Within DD-RSH-CAM, interstitial H in CaY2S4 [Pnma] is found to have a (-/+) level relative to the valence band maximum of 2.29 eV and a (-/+) level's depth below the conduction band minimum of 0.69 eV.
Within r²SCAN, RbPbIO6 [P6322] is found to have an ω_max of 686 cm^-1, a maximum ω_LO(Γ) of 686 cm^-1, an average phonon frequency ⟨ω⟩ of 340 cm^-1, a Debye temperature Θ_D based on the mean phonon frequency ⟨ω⟩ of 652 K, a largest frequency gap in the phonon band structure of 76 cm^-1 and a zero-point energy (ZPE) of 63.2 meV per atom.
Within r2SCAN+U, cobalt indate (CoIn2O4) [Fd-3m] (at 300 K) is found to have a cubic-to-harmonic force ratio in percent at classical thermal displacements of 17, a percentage of the inverse lifetime of heat-carrying phonons due to four-phonon collisions of 5 and a percentage of lattice thermal conductivity from wave-like tunnelling of 2.
Within r²SCAN, Mg2CdZn3Se6 [P3m1] is found to have a ΔH_f of -1.02 eV per atom.
Cu3W13 [Amm2] was studied in HSE06, where its theoretical bandgap equals 0.00 eV.
Within r²SCAN, Sr3Pt7Al2 [R-3m] is found to have a maximum ρλ over the transport axes of 26.8 ×10⁻¹⁶ Ω m².
Cd3Zn3S2Te4 [P3m1] (+3.38% shear strain between [1-100] and [0001]) was studied in HSE06 (remark: without LO-TO splitting), where its ω_max(Γ) equals 313 cm^-1.
La2C [P-3m1] was studied in r2SCAN+D3(BJ)-ATM, where its electronic density of states near the Fermi level (within about 0.2 eV) equals 0.621 states/eV per atom, its average Fermi velocity equals 3.435 10⁵ m/s, its free-carrier plasma energy averaged over all directions equals 2.915 eV, its Drude ħω_p (ab-plane component) equals 2.986 eV, its ħω_p,c equals 2.770 eV and its direction-averaged ρλ equals 25.14 10⁻¹⁶ Ω m².
Within r2SCAN+rVV10, Li3PrPm2Te6 [C2/m] is found to have a mean Li Bader volume of 4.4 Å3, a mean Pr Bader volume of 21.8 Å3, a mean Pm Bader volume of 20.4 Å3 and a mean Te Bader volume of 47.4 Å3.
Sc4InC2S [P-6m2] was studied in r²SCAN, where its ħω_p (intraband, unscreened) equals 3.13 eV, its smallest principal value of unscreened ħω_p equals 0.16 eV, its ħω of the lowest plasmon equals 10.15 eV, its opaque-surface solar absorptance α_sol equals 57 %, its T_vis of a 10 nm film equals 38 % and its spectral extent of optical hyperbolicity equals 0.33 eV.
Y2Ag3SbSe6 [C2/m] was studied in r²SCAN, where its elastic constant C11 equals 78.8 GPa, its elastic constant C12 equals 45.7 GPa, its elastic constant C13 equals 58.5 GPa, its elastic constant C22 equals 109 GPa, its elastic constant C23 equals 46.4 GPa and its elastic constant C33 equals 79.5 GPa.
The (10-10) surface of Hf3Au2CuAl3 [P-62m] (11.6 Å film) was studied in optPBE-vdW, where its work function φ equals 4.22 eV.